DFT results

At the DFT (PBEsol) level, the gallium arsenide GaAs shows a unit-cell volume (8 atoms) of 184.2 Å³ and a volume per atom of 23.03 Å³.
According to DFT (r2SCAN), YAgSe2 (P2/m) has a unit-cell volume (8 atoms) of 210.7 Å³ and a volume per atom of 26.34 Å³.
According to DFT (PBEsol), TaTiCo₁₀ intermetallic (Pmmm, no. 47) has a unit-cell volume of 132.8 Å³, a number of atoms in the cell of 12 and a volume per atom of 11.07 Å³.
According to DFT (r2SCAN), the zirconium rhodium germanide ZrRh₃Ge₂ (P6₃/mmc, no. 194) has a unit-cell volume of 183.5 Å³ and a number of formula units Z of 2.
According to PBE+D3(BJ), the zirconium bromide ZrBr₃ (P6₃/mcm, no. 193) has a unit-cell volume of 241.4 Å³ and a number of formula units Z of 2.
At the DFT (PBEsol) level, YMg₂ intermetallic (I4/mmm, no. 139) shows a unit-cell volume (6 atoms) of 151.8 Å³ and a volume per atom of 25.30 Å³.
According to hybrid DFT (HSE06), ZnSiCl₆ (R3̄, no. 148) has a unit-cell volume (hexagonal axes, Z = 3) of 500.6 Å³.
According to DFT (r2SCAN), the yttrium aluminum nitride YAl₃N₄ (Pmmm, no. 47) has a unit-cell volume of 80.44 Å³ and a number of atoms in the cell of 8.
At the rev-vdW-DF2 level, Ge₂SbBiO₅ (P3m1, no. 156) shows a unit-cell volume (Z = 1) of 139.9 Å³.
At the DFT-LDA level, the rubidium manganese phosphide RbMnP (P4/nmm, no. 129) shows a unit-cell volume of 151.5 Å³, a number of formula units Z of 2 and a volume per atom of 25.25 Å³.
At the DFT (r2SCAN) level, Cs2Ni3S4 (Fmmm) shows a unit-cell volume of 883.1 Å³, a number of formula units Z of 4 and a volume per atom of 24.53 Å³.
At the OFR2 level, Sc₂AuIn₃ intermetallic (P3m1, no. 156) shows a unit-cell volume of 131.3 Å³ and a number of formula units Z of 1.
At the hybrid DFT (HSE06) level, the yttrium tin sulfide Y₂SnS₄ (C2/m, no. 12) shows a unit-cell volume of 371.8 Å³, a number of formula units Z of 2 and a volume per atom of 26.55 Å³.
At the DFT (r2SCAN) level, LiPuOSe (P4/nmm, no. 129) shows a unit-cell volume (Z = 2) of 142.8 Å³.
According to DFT (r2SCAN), the molybdenum oxide MoO₃ (Cmcm, no. 63) has a unit-cell volume (Z = 4) of 228.6 Å³.
At the hybrid DFT (HSE06) level, MnRuAl intermetallic (P4/nmm, no. 129) shows a unit-cell volume of 73.58 Å³, a number of atoms in the cell of 6 and a volume per atom of 12.26 Å³.
At the rSCAN level, BaCu2AsP (I4mm) shows a unit-cell volume of 201.8 Å³ and a number of atoms in the cell of 10.
At the vdW-DF3-opt2 level, PbIn₂S₂Te₂ (R3m, no. 160) shows a unit-cell volume (hexagonal axes) of 573.4 Å³, a number of formula units Z of 3 and a volume per atom of 27.30 Å³.
According to SevenNet-0 (machine-learned potential), FeGa intermetallic (Pm3̄m, no. 221) has a unit-cell volume of 24.53 Å³ and a number of formula units Z of 1.
At the rVV10 level, WMoS₂Te₂ (Cm, no. 8) shows a unit-cell volume of 275.6 Å³, a number of atoms in the cell of 12 and a volume per atom of 22.97 Å³.
According to EAM (force field), WMo₂ intermetallic (P3̄m1, no. 164) has a unit-cell volume of 47.40 Å³ and a number of formula units Z of 1.
According to DFT (r2SCAN), pyrite-type NiAs₂ (Pa3̄, no. 205) has a unit-cell volume (12 atoms) of 190.1 Å³.
At the DFT (PBEsol) level, the yttrium tungsten boride YWB₄ (P6/mmm, no. 191) shows a unit-cell volume of 59.22 Å³, a number of atoms in the cell of 6 and a volume per atom of 9.870 Å³.
At the hybrid DFT (HSE06) level, the scandium silver cadmium phosphide ScAgCdP₂ (P3m1, no. 156) shows a unit-cell volume of 96.92 Å³ and a number of formula units Z of 1.
According to DFT (r2SCAN), Ba₂Ca₆Pt intermetallic (Fm3̄m, no. 225) has a unit-cell volume (36 atoms) of 1572 Å³.
According to DFT (PBEsol), SnPb₅SeTe₂S₃ (Pm, no. 6) has a unit-cell volume (Z = 1) of 351.5 Å³ and a volume per atom of 29.29 Å³.
According to rev-vdW-DF2, the lead selenide PbSe (C2/m, no. 12) has a unit-cell volume (Z = 4) of 264.4 Å³.
At the DFT (r2SCAN) level, Sr3Al (P4/mmm) shows a unit-cell volume (4 atoms) of 172.5 Å³.
At the hybrid DFT (HSE06) level, Na2In2GeSe6 (Cc) shows a unit-cell volume of 1312 Å³ and a number of atoms in the cell of 44.
According to DFT-LDA, HfZr₂ intermetallic (P6/mmm, no. 191) has a unit-cell volume of 63.60 Å³ and a number of atoms in the cell of 3.
At the hybrid DFT (HSE06) level, Hf₃TaCN₃ (P4/mmm, no. 123) shows a unit-cell volume (Z = 1) of 91.56 Å³ and a volume per atom of 11.45 Å³.
According to SevenNet-0 (machine-learned potential), the potassium lanthanum yttrium oxide K₂LaYO₄ (P2/m, no. 10) has a unit-cell volume (Z = 1) of 141.9 Å³.